Calculated properties

Q: What does r2SCAN+rVV10 give for N4I in Pna2_1, orthorhombic?
A: The DOS(E_F) (with SOC) is 0.05 per eV per atom.

Task: estimate the r2SCAN+U result for RuPtCoO6 in P-31c, trigonal (T/K = 600) (remark: metallic, and in good metals electrons carry most of the heat; the lattice part leaves out scattering by electrons, so may be too high).
Answer: phonon thermal conductivity 4.2 W/m-K, lattice thermal conductivity κ_pure of isotopically pure material 4.2 W/m-K, κ_lat (grain size 100 nm) 3.4 W/m-K, lattice thermal diffusivity (D_lat) 1.2 mm²/s, constant-volume volumetric heat capacity ρc_v 3.59 MJ/(m³ K) and C_v-weighted anharmonic phonon linewidth as % of frequency 2.3

Task: estimate the r2SCAN+rVV10 result for a-(Al2O3)0.307(SiO2)0.431(HfO2)0.261 (remark: a learned potential made the glass).
Answer: minimum thermal conductivity κ_min at 300 K from the Cahill model 1.1 W/m-K, high-temperature limit of the Cahill-Pohl minimum thermal conductivity 1.3 W/m-K, longitudinal wave velocity 5.68 km/s and transverse sound velocity 3.20 km/s

Q: What does hybrid DFT (HSE06) give for GaBe2PN4 in I-4, tetragonal?
A: The theoretical E_g^dir is 5.22 eV and the theoretical band gap including spin-orbit coupling is 5.17 eV.

Task: estimate the DFT (r2SCAN) result for Cu4Mg2Y in I4/mmm, tetragonal.
Answer: real relative permittivity (n² − k²) at 633 nm -12 and Im(ε) at 633 nm 11

Task: estimate the DFT (r2SCAN) result for KCrS2 in R-3m.
Answer: highest phonon frequency ω_max 352 cm-1, highest zone-center longitudinal optical phonon frequency 350 cm-1, average phonon frequency 214 cm-1, Debye temperature from the mean phonon frequency 411 K, max. phononic bandgap width 0 cm-1 and zero-point vibrational energy (ZPVE) 39.8 meV per atom

Task: estimate the HSE06+D3 result for Al2Te5 in Cmc21 (+2% biaxial strain in the (001) plane).
Answer: maximum first-shell bond length around tellurium 3.012 angstrom and lattice strain perpendicular to the (001) planes -1.327 %

Q: What does r2SCAN+U give for MnNiMg14O16 in P4/mmm, tetragonal (T/K = 300)?
A: The median mean free path (MFP) of heat-conducting phonons is 170 nm, the median group velocity of heat-carrying phonons is 5.8 km/s and the median phonon lifetime (heat-carrying modes) is 31 ps.

Q: What does r2SCAN+rVV10 give for Ag5YBa2Se6 in C2/m, monoclinic?
A: The theoretical E_g^dir is 1.56 eV.

Q: What does r2SCAN+rVV10 give for Na4HgSb2 in R-3m?
A: The volume per atom is 33.0 Å³/atom.

Q: What does r2SCAN+rVV10 give for PbK2Cl4 in Pbam, orthorhombic?
A: The G is 9 GPa and the elastic modulus is 24 GPa.

Task: estimate the DFT (PBEsol) result for cotunnite (PbCl2) in Pnma.
Answer: frequency of the lowest Γ-point optical mode (negative values denote imaginary frequencies) 23.98 cm-1, average ε_∞ 5.195 and polarization-averaged long-wavelength refractive index 2.279
As measured, it has an electronic permittivity of 4.5 (square of refractive index) and a refractive index of 2.199 (cotunnite, at 589 nm).